{"formula": "Mg2B6O9ClF2(NO3)", "sg": "P3", "case": "NM calculation", "xc": "r2SCAN+U+rVV10", "energy of formation [eV/atom]": -2.38}
{"formula": "Tl2Hg3F8", "sg": "C2/m", "xc": "r2SCAN meta-GGA", "energy of formation [eV/atom]": -1.67}
{"formula": "C9H9Br3N2O3", "sg": "P-1", "xc": "r2SCAN+rVV10", "energy of formation [eV/atom]": -0.26}
{"formula": "Au2InSeS2", "sg": "Cc", "xc": "DFT (PBEsol)", "energy of formation [eV/atom]": -0.19}
{"formula": "CsRbSe3", "sg": "Cmc2_1", "xc": "r2SCAN+rVV10", "energy of formation [eV/atom]": -0.99}
{"formula": "TlIn3H4S4", "sg": "P1", "xc": "rVV10", "energy of formation [eV/atom]": -0.33}
{"formula": "Cs3WH8", "sg": "I-42m", "xc": "r2SCAN meta-GGA", "energy of formation [eV/atom]": -0.25}
{"formula": "SrCu4O3", "sg": "Pmmm", "xc": "r2SCAN meta-GGA", "energy of formation [eV/atom]": -1.07}
{"formula": "Ni3Co3Te2O16", "sg": "Cm", "xc": "r2SCAN+U", "energy of formation [eV/atom]": -0.97}
{"formula": "AuSbTe2", "sg": "Cmmm", "xc": "DFT-LDA", "remark": "doubtful: it includes the strain energy of another functional's geometry", "energy of formation [eV/atom]": -0.02}